{"compound": "CrNb₄C₂S₄", "space_group": "P2/m", "method": "DFT (r2SCAN)", "orbital-resolved DOS at EF for Cr 3d (eV⁻¹ per Cr atom)": 0.90, "orbital-resolved DOS at EF for Nb 4d (eV⁻¹ per Nb atom)": 0.54, "orbital-resolved DOS at EF for C 2p (eV⁻¹ per C atom)": 0.075, "orbital-resolved DOS at EF for S 3p (eV⁻¹ per S atom)": 0.16}
{"compound": "TbAgSn", "space_group": "P6₃mc", "method": "DFT (r2SCAN)", "orbital-resolved DOS at EF for Tb 5d (eV⁻¹ per Tb atom)": 0.24, "orbital-resolved DOS at EF for Ag 4d (eV⁻¹ per Ag atom)": 0.025, "orbital-resolved DOS at EF for Sn 5s (eV⁻¹ per Sn atom)": 0.003, "orbital-resolved DOS at EF for Sn 5p (eV⁻¹ per Sn atom)": 0.074}
{"compound": "YSc₂Mg₆", "space_group": "P6/mmm", "method": "DFT (r2SCAN)", "orbital-resolved DOS at EF for Y 4d (eV⁻¹ per Y atom)": 1.20, "orbital-resolved DOS at EF for Sc 3d (eV⁻¹ per Sc atom)": 1.57}
{"compound": "ScPd4Zn3", "space_group": "R-3m", "method": "DFT (r2SCAN)", "orbital-resolved DOS at EF for Sc 3d (eV⁻¹ per Sc atom)": 0.72, "orbital-resolved DOS at EF for Pd 4d (eV⁻¹ per Pd atom)": 0.25, "orbital-resolved DOS at EF for Zn 3d (eV⁻¹ per Zn atom)": 0.007}
{"compound": "La₂Rh₄Zn₃", "space_group": "Cmce", "method": "DFT (r2SCAN)", "orbital-resolved DOS at EF for La 5d (eV⁻¹ per La atom)": 0.40, "orbital-resolved DOS at EF for La 4f (eV⁻¹ per La atom)": 0.045, "orbital-resolved DOS at EF for Rh 4d (eV⁻¹ per Rh atom)": 0.39, "orbital-resolved DOS at EF for Zn 3d (eV⁻¹ per Zn atom)": 0.010}
{"compound": "Ag₃Ga₂Al", "space_group": "Pmmn", "method": "DFT (r2SCAN)", "orbital-resolved DOS at EF for Ag 4d (eV⁻¹ per Ag atom)": 0.051, "orbital-resolved DOS at EF for Ga 4s (eV⁻¹ per Ga atom)": 0.10, "orbital-resolved DOS at EF for Ga 4p (eV⁻¹ per Ga atom)": 0.28, "orbital-resolved DOS at EF for Al 3p (eV⁻¹ per Al atom)": 0.26}
{"compound": "AgAu₆Zn₃", "space_group": "P2₁/m", "method": "DFT (r2SCAN)", "orbital-resolved DOS at EF for Ag 4d (eV⁻¹ per Ag atom)": 0.043, "orbital-resolved DOS at EF for Au 5d (eV⁻¹ per Au atom)": 0.072, "orbital-resolved DOS at EF for Zn 3d (eV⁻¹ per Zn atom)": 0.006}
{"compound": "Ca₂Au₅Zn₅", "space_group": "Pmmm", "method": "DFT (r2SCAN)", "orbital-resolved DOS at EF for Ca 3d (eV⁻¹ per Ca atom)": 0.45, "orbital-resolved DOS at EF for Au 5d (eV⁻¹ per Au atom)": 0.065, "orbital-resolved DOS at EF for Zn 3d (eV⁻¹ per Zn atom)": 0.007}
{"compound": "Mg₃Rh₂In", "space_group": "Cmmm", "method": "DFT (r2SCAN)", "orbital-resolved DOS at EF for Rh 4d (eV⁻¹ per Rh atom)": 0.63, "orbital-resolved DOS at EF for In 5s (eV⁻¹ per In atom)": 0.037, "orbital-resolved DOS at EF for In 5p (eV⁻¹ per In atom)": 0.48}
{"compound": "Y6Sn2SbTe3", "space_group": "C2/m", "method": "r2SCAN+rVV10", "orbital-resolved DOS at EF for Te 5p (eV⁻¹ per Te atom)": 0.046}
{"compound": "Mg₆IrAg₅", "space_group": "Immm", "method": "DFT (r2SCAN)", "orbital-resolved DOS at EF for Ir 5d (eV⁻¹ per Ir atom)": 0.59, "orbital-resolved DOS at EF for Ag 4d (eV⁻¹ per Ag atom)": 0.031}
{"compound": "LaMg3Ir", "space_group": "P21/m", "method": "DFT (r2SCAN)", "orbital-resolved DOS at EF for La 5d (eV⁻¹ per La atom)": 0.74, "orbital-resolved DOS at EF for La 4f (eV⁻¹ per La atom)": 0.089, "orbital-resolved DOS at EF for Ir 5d (eV⁻¹ per Ir atom)": 0.35}
{"compound": "SrIr₂Al₂", "space_group": "P4/nmm", "method": "DFT (r2SCAN)", "orbital-resolved DOS at EF for Sr 4d (eV⁻¹ per Sr atom)": 0.21, "orbital-resolved DOS at EF for Ir 5d (eV⁻¹ per Ir atom)": 0.29, "orbital-resolved DOS at EF for Al 3p (eV⁻¹ per Al atom)": 0.31}
{"compound": "Zr2FeP", "space_group": "P21/m", "method": "DFT (r2SCAN)", "orbital-resolved DOS at EF for Zr 4d (eV⁻¹ per Zr atom)": 0.59, "orbital-resolved DOS at EF for Fe 3d (eV⁻¹ per Fe atom)": 0.61, "orbital-resolved DOS at EF for P 3p (eV⁻¹ per P atom)": 0.084}
{"compound": "Pd2PtBi", "space_group": "P4/mmm", "method": "DFT (r2SCAN)", "orbital-resolved DOS at EF for Pd 4d (eV⁻¹ per Pd atom)": 0.69, "orbital-resolved DOS at EF for Pt 5d (eV⁻¹ per Pt atom)": 0.61, "orbital-resolved DOS at EF for Bi 6s (eV⁻¹ per Bi atom)": 0.11, "orbital-resolved DOS at EF for Bi 6p (eV⁻¹ per Bi atom)": 0.86}
{"compound": "Tl2U3OsO12", "space_group": "Cm", "method": "DFT (r2SCAN)", "orbital-resolved DOS at EF for Tl 6s (eV⁻¹ per Tl atom)": 0.004, "orbital-resolved DOS at EF for Tl 6p (eV⁻¹ per Tl atom)": 0.008, "orbital-resolved DOS at EF for U 6d (eV⁻¹ per U atom)": 0.004, "orbital-resolved DOS at EF for U 5f (eV⁻¹ per U atom)": 3.09, "orbital-resolved DOS at EF for Os 5d (eV⁻¹ per Os atom)": 0.021, "orbital-resolved DOS at EF for O 2p (eV⁻¹ per O atom)": 0.003}
{"compound": "Hf₂ZrRh₃", "space_group": "P4/mmm", "method": "DFT (r2SCAN)", "orbital-resolved DOS at EF for Hf 5d (eV⁻¹ per Hf atom)": 0.55, "orbital-resolved DOS at EF for Zr 4d (eV⁻¹ per Zr atom)": 1.50, "orbital-resolved DOS at EF for Rh 4d (eV⁻¹ per Rh atom)": 0.57}
{"compound": "Ir₅ZnGa₄", "space_group": "P4/mmm", "method": "DFT (r2SCAN)", "orbital-resolved DOS at EF for Ir 5d (eV⁻¹ per Ir atom)": 0.19, "orbital-resolved DOS at EF for Zn 3d (eV⁻¹ per Zn atom)": 0.011, "orbital-resolved DOS at EF for Ga 4s (eV⁻¹ per Ga atom)": 0.029, "orbital-resolved DOS at EF for Ga 4p (eV⁻¹ per Ga atom)": 0.051}
{"compound": "Co3Ir", "space_group": "P63/mmc", "method": "DFT (r2SCAN)", "orbital-resolved DOS at EF for Co 3d (eV⁻¹ per Co atom)": 0.75, "orbital-resolved DOS at EF for Ir 5d (eV⁻¹ per Ir atom)": 0.40}
{"compound": "CoTa₄S₈", "space_group": "P6₃/mmc", "method": "DFT (r2SCAN)", "orbital-resolved DOS at EF for Co 3d (eV⁻¹ per Co atom)": 0.31, "orbital-resolved DOS at EF for Ta 5d (eV⁻¹ per Ta atom)": 0.62, "orbital-resolved DOS at EF for S 3p (eV⁻¹ per S atom)": 0.11}
{"compound": "HfNbCN", "space_group": "R3m", "method": "DFT (r2SCAN)", "orbital-resolved DOS at EF for Hf 5d (eV⁻¹ per Hf atom)": 0.22, "orbital-resolved DOS at EF for Nb 4d (eV⁻¹ per Nb atom)": 0.81, "orbital-resolved DOS at EF for C 2p (eV⁻¹ per C atom)": 0.12, "orbital-resolved DOS at EF for N 2p (eV⁻¹ per N atom)": 0.14}
{"compound": "Ba₂CuAsP", "space_group": "Pmmn", "method": "r2SCAN+rVV10", "orbital-resolved DOS at EF for Ba 5d (eV⁻¹ per Ba atom)": 0.14, "orbital-resolved DOS at EF for Cu 3d (eV⁻¹ per Cu atom)": 0.22, "orbital-resolved DOS at EF for As 4s (eV⁻¹ per As atom)": 0.009, "orbital-resolved DOS at EF for As 4p (eV⁻¹ per As atom)": 0.60, "orbital-resolved DOS at EF for P 3p (eV⁻¹ per P atom)": 0.41}
{"compound": "L12 TbTl₃", "method": "DFT (r2SCAN)", "orbital-resolved DOS at EF for Tb 5d (eV⁻¹ per Tb atom)": 0.68, "orbital-resolved DOS at EF for Tl 6s (eV⁻¹ per Tl atom)": 0.071, "orbital-resolved DOS at EF for Tl 6p (eV⁻¹ per Tl atom)": 0.30}
{"compound": "Ti₆Nb₂Bi", "space_group": "P2₁/m", "method": "DFT (r2SCAN)", "orbital-resolved DOS at EF for Ti 3d (eV⁻¹ per Ti atom)": 0.90, "orbital-resolved DOS at EF for Nb 4d (eV⁻¹ per Nb atom)": 0.69, "orbital-resolved DOS at EF for Bi 6s (eV⁻¹ per Bi atom)": 0.018, "orbital-resolved DOS at EF for Bi 6p (eV⁻¹ per Bi atom)": 0.14}